crystal	symmetry	case	theory	lowest optical phonon at the zone centre (negative if imaginary) [cm⁻¹]
Pb3SnSe4	R-3m	-3% biaxial strain in the (0001) plane	BEEF-vdW	-34.61
tetragonal Hf2AgCu	P4mm	-	HSE	115.3
monoclinic Sr3FeCu2O6	C2/m	same cell size and shape as Ca3FeCu2O6	GGA-PBEsol	104.4
monoclinic Ag2CO3	-	-	GGA-PBEsol	17.25
Y2RhSi	Amm2	-	MACE-MPA-0 (machine-learned potential)	107.9
trigonal CaInGeH	P3m1	-	r²SCAN	121.3
tetragonal YMn2Ge2	I4/mmm	-	HSE	120.2
monoclinic SeO2	C2/c	-	optPBE-vdW	100.1
2H-TaSe2	-	sheared by +3.38% between the [1-100] and [0001] axes	HSE06+D3(BJ)	20.48
δ-AuSn	P63/mmc	-0.5% uniaxial strain along [0001]	rev-vdW-DF2	47.31
Ag2Ga2STe3	C2	at 4.5 GPa	GGA-PBEsol	27.14
trigonal Ti2CoPd2Si4	P-3m1	-	GGA-PBEsol	58.09